Computed values

Task: estimate the r2SCAN with HSE06 band edges result for a vacancy on the Zn sublattice in monoclinic Mg2ZnS3 (Cc, No. 9) (remark: further charges may be stable).
Answer: zero-phonon line energy E_ZPL for capture of an electron by the defect with charge -1 1.95 eV, relaxation energy for electron capture in charge state -1 0.58 eV, average phonon energy for electron capture in charge state -1 32 meV, lower-bound Huang-Rhys factor for capture of an electron by the defect with charge -1 18.0, classical electron capture barrier for charge state -1 0.80 eV and emission peak energy for radiative electron capture in charge state -1 1.36 eV

Q: What does r2SCAN+rVV10 with HSE06 band edges give for a Se antisite on the Zn site in orthorhombic MgZnSe2 (Pna21, No. 33)?
A: The zero-phonon line energy E_ZPL for capture of a hole by the defect with charge -2 is 1.80 eV, the reorganization energy for hole capture by the q = -2 defect is 0.41 eV, the mean phonon energy E_ph for capture of a hole by the -2 charge state is 23 meV, the lower bound on the electron–phonon coupling strength (Huang–Rhys S) for hole capture at defect charge -2 is 17.8, the classical barrier height E_b for nonradiative h⁺ capture at q = -2 is 1.19 eV and the peak emission energy E_em for hole capture at charge -2 (if radiative) is 1.39 eV.

Task: estimate the r2SCAN with HSE06 band edges result for a Mn-on-Sc substitution in delafossite AgScO2.
Answer: zero-phonon line energy E_ZPL for capture of an electron by the defect with charge +1 1.77 eV

Task: estimate the r2SCAN with HSE06 band edges result for C on O's site in Ba4Ti3O10 (Fmm2) (site 8d at 0.24 0 0.27) (remark: further charges may be stable).
Answer: zero-phonon line energy E_ZPL for capture of a hole by the defect with charge 0 2.37 eV, reorganization energy for hole capture by the q = 0 defect 1.52 eV, mean phonon energy E_ph for capture of a hole by the 0 charge state 32 meV and lower bound on the electron–phonon coupling strength (Huang–Rhys S) for hole capture at defect charge 0 47.8